Nb6C5(110) (C2/m) on top of Ba2ZnBi2(011) (Ibam) / r²SCAN+rVV10 with HSE06 band edges (remark: this method failed a lab check: a barrier's change between two metals on one substrate) / electron barrier 0.31 eV / hole barrier -0.27 eV
Ni contact on diamond(100) / r²SCAN with HSE06 band edges (remark: this method failed its lab check) / electron barrier 4.44 eV / hole barrier 0.86 eV [lab value: Ni on C (diamond): Schottky barrier for electrons = 4.3 eV (film, (111) face, approximate; P-doped homoepitaxial, oxygen-terminated surface, Fermi level pinned, C-V), Schottky barrier for holes = 1.6 eV (film, (111) face, 300 K, B-doped homoepitaxial, oxygen-terminated surface, C-V)]
TiW(100) (Fd-3m) [bcc (100)] on top of NaH(100) (Fm-3m) / r²SCAN+rVV10 with HSE06 band edges (remark: this method failed a lab check: a barrier's change between two metals on one substrate) / electron barrier 1.00 eV / hole barrier 3.89 eV
H as an interstitial at the interface of CoSi2(111) on Si(111), type A, 1.95×10¹⁴ per cm² / r2SCAN (remark: an idealized interface; this method failed its lab check) / electron barrier 0.29 eV / hole barrier 0.48 eV
a-Ge0.8Si0.2O2 on top of GaN / r²SCAN with hybrid band edges (remark: a learned potential made the glass; this method failed a lab check: barrier for electrons) / electron barrier 1.395 eV
Fm-3m Pt(111) on I-42d AgInSe2(101) / r²SCAN+rVV10 with HSE06 band edges (remark: this method failed a lab check: a barrier's change between two metals on one substrate) / electron barrier 0.103 eV / hole barrier 0.780 eV
Ni3Si(100) (Pm-3m) on top of ZrGeO4(001) (I4_1/a) / r²SCAN+rVV10 with HSE06 band edges (remark: this method failed a lab check: a barrier's change between two metals on one substrate) / electron barrier 1.34 eV / hole barrier 4.48 eV
Mn5Si3 contact on Ge(111) / r²SCAN with HSE06 band edges / electron barrier 0.521 eV / hole barrier 0.131 eV
YSb(100) (Fm-3m) on top of KCl(100) (Fm-3m), lattice match 2 / r²SCAN+rVV10 with HSE06 band edges (remark: this method failed a lab check: a barrier's change between two metals on one substrate) / electron barrier 2.11 eV / hole barrier 4.48 eV
P-6m2 ZrTe(10-10) on I-42d CdSiAs2(101) / r²SCAN+rVV10 with HSE06 band edges (remark: this method failed a lab check: a barrier's change between two metals on one substrate) / electron barrier 0.609 eV / hole barrier 0.845 eV
P63/mmc Re(0001) on P4/nmm NdSF(001) / r²SCAN+rVV10 with HSE06 band edges (remark: this method failed a lab check: a barrier's change between two metals on one substrate; 4f levels left out) / electron barrier -0.128 eV / hole barrier 2.18 eV
a-Nb0.6Hf0.4O1.67N0.42 on top of InGaAs2 / r²SCAN with hybrid band edges (remark: a learned potential made the glass; this method failed its lab check) / electron barrier 1.334 eV / hole barrier 2.033 eV
amorphous Hf0.8Ti0.2O2 on monolayer MoS2 / r²SCAN with hybrid band edges (remark: a learned potential made the glass; this method failed its lab check) / electron barrier 1.716 eV / hole barrier 1.788 eV
N_Si substitutional impurity at the NiSi(001)∥Si(001) interface, 1.12×10¹⁴ per cm² / r2SCAN (remark: another sort of site lies lower; a nearly equal site gives another shift; an idealized interface; this method failed its lab check) / electron barrier 0.58 eV / hole barrier 0.20 eV
RuAl(100) (Pm-3m) on top of BN(0001) (P6_3/mmc) / r²SCAN+rVV10 with HSE06 band edges (remark: this method failed a lab check: a barrier's change between two metals on one substrate) / electron barrier 2.76 eV / hole barrier 2.76 eV
amorphous Zn0.9Hf0.1O1.1 on GaN / r²SCAN with hybrid band edges (remark: a learned potential made the glass; this method failed a lab check: barrier for electrons) / electron barrier -0.464 eV
Ta(110) (Im-3m) on top of GeS(100) (Pnma), lattice match 2 / r²SCAN+rVV10 with HSE06 band edges (remark: this method failed a lab check: a barrier's change between two metals on one substrate) / electron barrier 0.919 eV / hole barrier 0.770 eV
Im-3m Nb(100) on I41/amd Mg2NF(001) / r²SCAN+rVV10 with HSE06 band edges (remark: this method failed a lab check: a barrier's change between two metals on one substrate) / electron barrier 0.667 eV / hole barrier 3.01 eV
Pd2As contact on 4H-SiC(0001) / r²SCAN with HSE06 band edges (remark: this method failed its lab check) / electron barrier 1.41 eV / hole barrier 1.73 eV
ScGa2 contact on 4H-SiC(0001) / r²SCAN with HSE06 band edges (remark: this method failed its lab check) / electron barrier 1.34 eV / hole barrier 1.80 eV
Ti5Si3(10-10) (P6_3/mcm) on top of Zn2SnO4(100) (Imma) [spinel (110)] / r²SCAN+rVV10 with HSE06 band edges (remark: this method failed a lab check: a barrier's change between two metals on one substrate) / electron barrier -0.240 eV / hole barrier 3.06 eV
Pb(110)/monolayer MoS2 junction / r²SCAN+rVV10 with HSE06 band edges (remark: this method failed a lab check: a barrier's change between two contacts, against spectra) / electron barrier 0.285 eV / hole barrier 1.793 eV
Zr(0001) (P6_3/mmc) on top of LaCrO3(110) (Pnma) / r²SCAN+rVV10 with HSE06 band edges (remark: this method failed a lab check: a barrier's change between two metals on one substrate) / electron barrier 1.61 eV / hole barrier 2.80 eV
Pnma Co2Si(001) on R-3m KDyS2(10-14) / r²SCAN+rVV10 with HSE06 band edges (remark: this method failed a lab check: a barrier's change between two metals on one substrate; 4f levels left out) / electron barrier 1.02 eV / hole barrier 2.14 eV